First-principles data

Calculations on Sc4Mg [No. 139] with r2SCAN yield a plasma energy of 2.73 eV, an RMS Fermi velocity of 3.32 ×10⁵ m/s, a resistivity–mean free path product (ρλ) of 23.3 ×10⁻¹⁶ Ω m², a smallest principal plasma frequency of 2.09 eV, a Drude plasma energy (maximum over directions) of 2.99 eV and a ρ × λ (best axis) of 19.6 ×10⁻¹⁶ Ω m².
Calculations on BaCaCuS3 [No. 12] with r2SCAN yield a plasma energy of 1.11 eV, an RMS Fermi velocity of 1.63 ×10⁵ m/s, a resistivity–mean free path product (ρλ) of 70.6 ×10⁻¹⁶ Ω m², a smallest principal plasma frequency of 0.34 eV, a Drude plasma energy (maximum over directions) of 1.70 eV and a ρ × λ (best axis) of 32.3 ×10⁻¹⁶ Ω m².
Calculations on Y2CuAl [No. 123] with r2SCAN yield a plasma energy of 3.78 eV, an RMS Fermi velocity of 4.22 ×10⁵ m/s, a resistivity–mean free path product (ρλ) of 16.5 ×10⁻¹⁶ Ω m², a smallest principal plasma frequency of 3.65 eV, a Drude plasma energy (maximum over directions) of 4.01 eV and a ρ × λ (best axis) of 14.2 ×10⁻¹⁶ Ω m².
With r2SCAN, we obtain for NaAg2BiO4 [No. 129] a plasma energy of 1.72 eV, an RMS Fermi velocity of 2.72 ×10⁵ m/s, a resistivity–mean free path product (ρλ) of 49.9 ×10⁻¹⁶ Ω m², a smallest principal plasma frequency of 1.04 eV, a Drude plasma energy (maximum over directions) of 1.97 eV and a ρ × λ (best axis) of 40.0 ×10⁻¹⁶ Ω m².
Calculations on SrZnGa2Ge [No. 44] with r2SCAN yield a plasma energy of 3.87 eV, an RMS Fermi velocity of 7.60 ×10⁵ m/s, a resistivity–mean free path product (ρλ) of 26.6 ×10⁻¹⁶ Ω m², a smallest principal plasma frequency of 2.91 eV, a Drude plasma energy (maximum over directions) of 4.65 eV and a ρ × λ (best axis) of 19.3 ×10⁻¹⁶ Ω m².
Calculations on Ag4S2F [Cmcm] with r2SCAN yield a plasma energy of 2.84 eV, an RMS Fermi velocity of 4.93 ×10⁵ m/s, a resistivity–mean free path product (ρλ) of 32.0 ×10⁻¹⁶ Ω m², a smallest principal plasma frequency of 0.66 eV, a Drude plasma energy (maximum over directions) of 4.75 eV and a ρ × λ (best axis) of 11.6 ×10⁻¹⁶ Ω m².
Calculations on Bi3GeS6 [Cmc21] with r²SCAN+rVV10 yield a plasma energy of 1.81 eV, an RMS Fermi velocity of 2.72 ×10⁵ m/s, a resistivity–mean free path product (ρλ) of 44.5 ×10⁻¹⁶ Ω m², a smallest principal plasma frequency of 1.53 eV, a Drude plasma energy (maximum over directions) of 1.95 eV and a ρ × λ (best axis) of 40.4 ×10⁻¹⁶ Ω m².
Calculations on Tm6Ni2Sn [No. 71] with r2SCAN yield a plasma energy of 1.58 eV, an RMS Fermi velocity of 1.77 ×10⁵ m/s, a resistivity–mean free path product (ρλ) of 38.5 ×10⁻¹⁶ Ω m², a smallest principal plasma frequency of 1.53 eV, a Drude plasma energy (maximum over directions) of 1.62 eV and a ρ × λ (best axis) of 35.3 ×10⁻¹⁶ Ω m².
With r2SCAN, we obtain for AgAuAl [No. 63] a plasma energy of 7.53 eV, an RMS Fermi velocity of 12.6 ×10⁵ m/s, a resistivity–mean free path product (ρλ) of 11.3 ×10⁻¹⁶ Ω m², a smallest principal plasma frequency of 6.85 eV, a Drude plasma energy (maximum over directions) of 7.88 eV and a ρ × λ (best axis) of 10.1 ×10⁻¹⁶ Ω m².
With r2SCAN, we obtain for C14 Ti2Ni3Si a plasma energy of 3.26 eV, an RMS Fermi velocity of 2.38 ×10⁵ m/s, a resistivity–mean free path product (ρλ) of 12.5 ×10⁻¹⁶ Ω m², a smallest principal plasma frequency of 2.73 eV, a Drude plasma energy (maximum over directions) of 4.11 eV and a ρ × λ (best axis) of 8.91 ×10⁻¹⁶ Ω m².
With r2SCAN, we obtain for La3Rh7Ge2 [No. 166] a plasma energy of 2.73 eV, an RMS Fermi velocity of 2.37 ×10⁵ m/s, a resistivity–mean free path product (ρλ) of 17.9 ×10⁻¹⁶ Ω m², a smallest principal plasma frequency of 2.47 eV, a Drude plasma energy (maximum over directions) of 3.18 eV and a ρ × λ (best axis) of 13.1 ×10⁻¹⁶ Ω m².
With r2SCAN, we obtain for Pt2ZnAl [No. 139] a plasma energy of 7.45 eV, an RMS Fermi velocity of 12.1 ×10⁵ m/s, a resistivity–mean free path product (ρλ) of 11.3 ×10⁻¹⁶ Ω m², a smallest principal plasma frequency of 6.10 eV, a Drude plasma energy (maximum over directions) of 9.60 eV and a ρ × λ (best axis) of 6.79 ×10⁻¹⁶ Ω m².
Calculations on Ca2TiTaN4 [No. 10] with r2SCAN yield a plasma energy of 4.26 eV, an RMS Fermi velocity of 5.97 ×10⁵ m/s, a resistivity–mean free path product (ρλ) of 16.5 ×10⁻¹⁶ Ω m², a smallest principal plasma frequency of 3.93 eV, a Drude plasma energy (maximum over directions) of 4.50 eV and a ρ × λ (best axis) of 15.3 ×10⁻¹⁶ Ω m².
With r2SCAN, we obtain for YCdIn [P63mc] a plasma energy of 2.23 eV, an RMS Fermi velocity of 5.76 ×10⁵ m/s, a resistivity–mean free path product (ρλ) of 58.3 ×10⁻¹⁶ Ω m², a smallest principal plasma frequency of 1.53 eV, a Drude plasma energy (maximum over directions) of 2.51 eV and a ρ × λ (best axis) of 46.7 ×10⁻¹⁶ Ω m².
With r2SCAN, we obtain for Ti5Fe4In [No. 123] a plasma energy of 3.94 eV, an RMS Fermi velocity of 3.54 ×10⁵ m/s, a resistivity–mean free path product (ρλ) of 13.9 ×10⁻¹⁶ Ω m², a smallest principal plasma frequency of 2.96 eV, a Drude plasma energy (maximum over directions) of 4.34 eV and a ρ × λ (best axis) of 11.5 ×10⁻¹⁶ Ω m².
With r2SCAN, we obtain for Sr8PdAu2 [C2/m] a plasma energy of 2.07 eV, an RMS Fermi velocity of 3.28 ×10⁵ m/s, a resistivity–mean free path product (ρλ) of 40.5 ×10⁻¹⁶ Ω m², a smallest principal plasma frequency of 1.74 eV, a Drude plasma energy (maximum over directions) of 2.39 eV and a ρ × λ (best axis) of 31.7 ×10⁻¹⁶ Ω m².